Computed values

* Y<sub>4</sub>GeSb<sub>2</sub>As [P2/m, #10], 121Sb Mössbauer spectrum: r2SCAN+rVV10 mean IS (vs. InSb) 1.15 mm/s
* La<sub>8</sub>Sb<sub>5</sub>Te [I-4, #82], 121Sb Mössbauer spectrum: r2SCAN+rVV10 mean IS (vs. InSb) 1.31 mm/s